Calculated properties

| compound | symmetry | system | functional | remark | surface formation energy [J m-2] |
|---|---|---|---|---|---|
| (101) Zn₂PdAuO₄ surface | #10 | - | r²SCAN | may be polar | 1.04 |
| (112) Hf₂ZrMoO surface | #123 | - | PBEsol | - | 2.40 |
| (102) CuHg₂AlSe₄ surface | #82 | - | r²SCAN | may be polar | 0.44 |
| SnP4O12 | Pbcn | (101) surface | r²SCAN | - | 0.84 |
| CaMgCu | Pbcm | (100) surface, 17.1 Å film | LDA | doubtful: it includes the strain energy of another functional's geometry | 0.74 |
| (111) Heusler Co₂NbGa surface | - | terminated by half a plane of Ga, with Co beneath | r²SCAN | - | 2.74 |
| (112) LiY₂Au₆ surface | #139 | - | r²SCAN | - | 0.90 |
| Cs2Ga2As2O | C2/m | (110) surface, 11.4 Å film | r²SCAN+D4 | - | 0.42 |
| (001) tetragonal BiOBr surface | #129 | - | r²SCAN+rVV10 | - | 0.16 |
| BiCuPtS3 | P212121 | (001) surface, ending in Cu over 2 S | r²SCAN | - | 0.35 |
| (11-20) Sr₂Mg₁₇ surface | #166 | - | r²SCAN+rVV10 | - | 0.82 |
| (10-10) CoAuO₂ surface | #194 | no spin | r²SCAN | - | 1.29 |
| (001) CaYGaGeO₆ surface | #6 | - | r²SCAN | - | 1.41 |
| TiFeNi4Al2 | P4/mmm | (102) surface | r²SCAN | - | 2.26 |
| (100) Cu₂CdGeS₄ surface | #121 | 8.2 Å film | PBEsol | - | 0.87 |
| (111) Li₂AuSb surface | #216 | - | r²SCAN+rVV10 | - | 0.62 |
| (011) AgTe₅ surface | #63 | - | r²SCAN+rVV10 | - | 0.36 |
| (110) Heusler ScPd₂In surface | - | 6.9 Å film | r²SCAN | - | 1.26 |
| miguelromeroite (Mn₅(HAsO₄)₂(AsO₄)₂·4H₂O) | - | (111) facet | r²SCAN+U | - | 0.55 |
| (100) MoPd₇ surface | #139 | 3.9 Å film | r²SCAN | - | 1.81 |
| (110) NaGeVO₅ surface | #14 | - | r²SCAN+rVV10 | perhaps lowered by a distortion | 0.86 |
| (10-10) SrPd₂Al surface | #194 | 3.8 Å film | PBEsol | - | 1.36 |
| (310) Ba₃TlN surface | #12 | - | r²SCAN | - | 0.41 |
| (110) ordered ZnTe₀.₁₂₅Se₀.₈₇₅ surface | #115 | - | r²SCAN | - | 0.56 |